According to DFT (r2SCAN), Ti₂MoAl (space group P4/mmm) has an average Bader charge of Ti of 1.05 e, an average Bader charge of Mo of -1.34 e and an average Bader charge of Al of -0.76 e. At the DFT (r2SCAN) level, Fe2Pd5 (space group C2/c) shows a total magnetic moment per atom of 1.18 μB per atom. At the r²SCAN+SOC level, MgCd2O3 (space group Cmc21) (remark: The undoped crystal's own electrons and holes change the coefficient by 10 μV/K or more up to 10¹⁸ per cm³ at 900 K, and the second set's often at heavier doping and lower temperature too. Those values hang on the gap, and on giving electrons and holes the same relaxation time. r2SCAN usually makes a gap too narrow. HSE06 gives these bands a gap of 2.27 eV) shows a 900 K conductivity-to-relaxation-time ratio (undoped) of 0.0045 ×10¹⁸ per Ω m s. At the r²SCAN+rVV10 level, ScGe₂ (010)/tetragonal GeO₂ (100) (remark: this method failed a lab check: work of separation) shows a separation work of 2.03 J/m2. At the r²SCAN with HSE06 band edges level, a substitutional Eu impurity at the Sr site (Eu_Sr) in Sr₂ZnN₂ (space group I4/mmm) (remark: further charges may be stable) shows a no-phonon line energy for hole trapping by the defect in charge state 0 of 1.04 eV, a relaxation energy for hole capture in charge state 0 of 0.29 eV, an average vibrational quantum for hole capture by a center of charge 0 of 43 meV, a lower limit on the Huang–Rhys factor for hole capture by a center of charge 0 of 6.8, a classical nonradiative hole-trapping barrier (defect charge 0 before capture) of 0.49 eV and an emission peak energy for radiative hole capture in charge state 0 of 0.75 eV. At the r²SCAN+rVV10 level, Pd(AsF₆)₂ (space group P-1) shows a me* along a of 2.5 m_0 and an effective electron mass at 25° to the [01−1] direction of 49 m_0. According to r²SCAN with HSE06 band edges, the VIr/6H-SiC (000-1) interface (remark: this method failed its lab check) has an n-SBH of 0.79 eV and a p-SBH of 2.11 eV. At the hybrid DFT (HSE06) level, GdAuTe₂ (space group P-42₁m) shows a calculated lowest direct bandgap of 0.87 eV and a calculated Eg (with SOC) of 0.71 eV. According to HISS, NiAu₅ (space group Cmmm) has a calculated bandgap of 0.00 eV. At the HISS level, SrCaNi2Ag2Si4 (space group C222) shows a calculated bandgap of 0.00 eV. At the hybrid DFT (HSE06) level, MgGa₃GeP₅ (space group I-42d) shows a calculated lowest direct bandgap of 2.19 eV and a calculated Eg (with SOC) of 2.17 eV. According to r²SCAN shifted to the HSE06 gap, NaGdTiO4 (space group Pbcm) has a photon energy hν at the 1 per micron onset of direct absorption of 4.30 eV, a calculated onset energy in excess of the band gap Eg of 0.08 eV, a photon energy hν at the 10 per micron onset of direct absorption of 5.62 eV, an absorption coefficient at 589 nm from direct transitions of 0.00 per μm and an ideal solar cell efficiency η (thickness L = 0.5 μm, direct absorption) of 0.0 %.